DFT results

Calculations on orthorhombic Sc₂Mo₃O₁₂ with r²SCAN yield a volume of the unit cell (68 atoms) of 1234 Å³ and a volume per atom of 18.15 Å³.
Calculations on CaSm₂Pd₂ in C2/m, #12 with r²SCAN yield a unit cell volume of 533.0 Å³ and a number of formula units Z of 4.